Calculated properties

formula	space group	case	method	result
Na2PtF6	P321	at 300 K	DFT-r2SCAN	wavenumber below which vibrational modes carry 50% of the heat current 26 cm^-1; wavenumber below which vibrational modes carry 90% of the heat current 52 cm^-1
MnZn5	Cmmm	-	DFT (LDA)	density of states N(E) averaged over approximately EF ± 0.2 eV 0.428 states/eV per atom; spin polarization near the Fermi level -24.59 %; maximum spin magnetic moment on a single atom 2.261 Bohr magnetons
OsClF3	P-1	-	DFT-HSE06	largest magnitude of the magnetisation integrated over one Os-centred atomic sphere 0.80 Bohr magnetons; largest magnitude of the magnetisation integrated over one Cl-centred atomic sphere 0.13 Bohr magnetons; largest magnitude of the magnetisation integrated over one F-centred atomic sphere 0.12 Bohr magnetons
CuSn4	Ccce	-2% uniaxial strain parallel to [010]	DFT-PBEsol	lowest q = 0 optical phonon frequency ν_opt (minus sign if imaginary) 33.52 cm^-1